Calculated properties

Task: estimate the DFT (r2SCAN) result for hexagonal lutetium cobalt boride (LuCo3B2) (P6/mmm, no. 191).
Answer: conventional cell volume 62.64 Å³ and number of formula units Z 1

Task: estimate the DFT (LDA) result for hexagonal GeSe (P6_3/mmc, no. 194).
Answer: conventional cell volume (4 atoms) 85.88 Å³

Task: estimate the DFT-PBEsol result for Ru2CoCu (Pmm2).
Answer: conventional cell volume (4 atoms) 48.99 Å³

Task: estimate the DFT (LDA) result for trigonal titanium cobalt zinc germanide (TiCo2ZnGe2) (P-3m1, no. 164).
Answer: conventional cell volume 76.29 Å³ and number of formula units Z 1

Q: What does SCAN+rVV10 give for orthorhombic Ti-Ru-Pt-Cu compound TiRuPtCu (Pmmm, no. 47)?
A: The conventional cell volume (4 atoms) is 53.82 Å³ and the volume per atom is 13.45 Å³.

Q: What does PBEsol, at 300 K with vibrations, on the crystal relaxed again in that give for chalcopyrite ZnSiP2 (I-42d)?
A: The conventional cell volume is 301.4 Å³ and the number of formula units Z is 4.

Q: What does SevenNet-0 (machine-learned potential) give for hexagonal NbSiC2 (P6_3mc, no. 186) (remark: doubtful: it relaxed to a cell whose proportions differ from the given one's by over 8%)?
A: The conventional cell volume (Z = 2) is 96.55 Å³.

Task: estimate the PET-OMat-S (machine-learned potential) result for Mn6Si3Ge (R3m).
Answer: conventional cell volume (hexagonal axes, 30 atoms) 391.9 Å³

Task: estimate the DFT-PBEsol result for orthorhombic rubidium silver niobium selenide (Rb2AgNbSe4) (Fddd, no. 70).
Answer: conventional cell volume 1997 Å³ and number of atoms in the cell 64

Task: estimate the DFT-PBEsol result for cubic magnesium cadmium oxide (MgCd3O4) (Pm-3m, no. 221).
Answer: conventional cell volume 99.03 Å³ and number of formula units Z 1

Q: What does r2SCAN+U give for GdFeO3-type BiMnO3?
A: The conventional cell volume is 242.2 Å³, the number of atoms in the cell is 20 and the volume per atom is 12.11 Å³.

Task: estimate the hybrid DFT (HSE06) result for CaF2 (P63/mmc).
Answer: conventional cell volume (Z = 2) 74.88 Å³

Task: estimate the MACE-MPA-0 (machine-learned potential) result for tetragonal CaTaB4C4 (P4/m, no. 83).
Answer: conventional cell volume (Z = 1) 89.83 Å³ and volume per atom 8.982 Å³

Task: estimate the hybrid DFT (HSE06) result for hexagonal Ti-Hf-Zr compound TiHf5Zr3 (P-62m, no. 189).
Answer: conventional cell volume (9 atoms) 197.5 Å³ and volume per atom 21.95 Å³

Task: estimate the MACE-MPA-0 (machine-learned potential) result for HfZrO4 (I41/a).
Answer: conventional cell volume (24 atoms) 277.0 Å³

Q: What does DFT-PBEsol give for zircon-type LuPO4 (I41/amd)?
A: The conventional cell volume (Z = 4) is 274.8 Å³ and the volume per atom is 11.45 Å³.

Task: estimate the DFT (r2SCAN) result for monoclinic V-Co compound V3Co7 (C2/m, no. 12).
Answer: conventional cell volume 214.6 Å³ and number of formula units Z 2

Task: estimate the DFT-PBEsol result for trigonal calcium tin selenide (CaSn2Se3) (P-3m1, no. 164).
Answer: conventional cell volume (6 atoms) 158.8 Å³

Q: What does DFT (r2SCAN) give for Ti2Ni3Zn (P-3m1)?
A: The conventional cell volume (12 atoms) is 152.3 Å³.

Q: What does PBE+D3(BJ) give for InGa2BN4 (Cm)?
A: The conventional cell volume is 175.2 Å³ and the number of atoms in the cell is 16.

Task: estimate the MACE-MPA-0 (machine-learned potential) result for AgSc2CSn (P4/mmm).
Answer: conventional cell volume 89.83 Å³, number of atoms in the cell 5 and volume per atom 17.97 Å³

Q: What does r2SCAN+rVV10 give for rhombohedral lead bismuth selenide (Pb3Bi2Se6) (R-3m, no. 166)?
A: The conventional cell volume (hexagonal axes, Z = 3) is 955.3 Å³.

Q: What does r2SCAN+D4 give for Li2CdGe (F-43m)?
A: The conventional cell volume is 264.0 Å³, the number of atoms in the cell is 16 and the volume per atom is 16.50 Å³.

Task: estimate the PET-OMAD-S (machine-learned potential) result for tetragonal yttrium hafnium germanide (YHfGe) (P4/nmm, no. 129).
Answer: conventional cell volume (6 atoms) 132.5 Å³ and volume per atom 22.09 Å³

Q: What does DFT (r2SCAN) give for tetragonal Al (I4_1/amd, no. 141)?
A: The conventional cell volume is 74.80 Å³ and the number of atoms in the cell is 4.

Q: What does SevenNet-l3i5 (machine-learned potential) give for tetragonal yttrium silver copper chloride (Y2AgCuCl8) (P-4, no. 81)?
A: The conventional cell volume (12 atoms) is 355.0 Å³.

Q: What does DFT-PBEsol give for ScCu2GaO4 (C2/m)?
A: The conventional cell volume is 189.0 Å³ and the number of atoms in the cell is 16.

Task: estimate the DFT-PBE result for bct In.
Answer: conventional cell volume 54.98 Å³, number of atoms in the cell 2 and volume per atom 27.49 Å³

Task: estimate the GFN1-xTB (tight binding) result for rhombohedral cobalt palladium silicide (Co3PdSi4) (R3, no. 146).
Answer: conventional cell volume (hexagonal axes, Z = 3) 294.9 Å³

Q: What does rev-vdW-DF2 give for monoclinic niobium tungsten telluride (NbWTe4) (Cm, no. 8)?
A: The conventional cell volume (12 atoms) is 309.9 Å³.

Q: What does DFT (LDA) give for Ge2SeTe (Pmn21)?
A: The conventional cell volume is 188.5 Å³ and the number of formula units Z is 2.

Q: What does DFT-PBEsol give for orthorhombic potassium aluminum fluoride (KAlF4) (Cmmm, no. 65)?
A: The conventional cell volume (Z = 2) is 174.3 Å³.